DFT results

| Formula | Space group | Theory | Colour CIELAB (L*) | Colour CIELAB (a*) | Colour CIELAB (b*) | Colour CIELAB (C*) |
|---|---|---|---|---|---|---|
| Mg3Zr4 | P63/m | DFT (r2SCAN) | 80 | 0.00 | -3 | 3 |